Calculated properties

We ran HSE06 on a Ge–O defect pair (Ge(Si)–Oᵢ) in diamond cubic Si and found that its binding energy Eb for (Ge(Si)–Oᵢ) (q = 0) formed from Ge(Si) (q = 0) + Oᵢ (q = 0) (positive = bound) is 0.00 eV.
We ran HSE06 on Ca on Hf's site next to Sr on Hf's site in monoclinic HfO2 [P21/c] (remark: the host may rearrange around Ca_Hf–Sr_Hf(-1); the host may rearrange around Ca_Hf(0)) and found that its binding energy Eb for (Ca(Hf)–Sr(Hf)) (q = -1) formed from Ca(Hf) (q = 0) + Sr(Hf) (q = -1) (positive = bound) is 1.14 eV.